formula; space group; functional; total magnetic moment [μB/formula unit]
V14MoRu; P4/mmm; DFT (r2SCAN); 2.51
CoFe; R-3m; DFT (PBE); 4.52
Sr₂Ir; Fm-3m; DFT (r2SCAN); 0.00
Zn₂TiSnN₄; Pmn2₁; r²SCAN+rVV10; 0.00
Ru63Ir; Fmm2; DFT (r2SCAN); 0.00
Sc₅Si₆; Cmmm; r²SCAN+rVV10; 0.00
CoNi; Fd-3m; DFT (PBEsol); 2.23
NaRuO₃; Pnma; DFT (r2SCAN); 0.00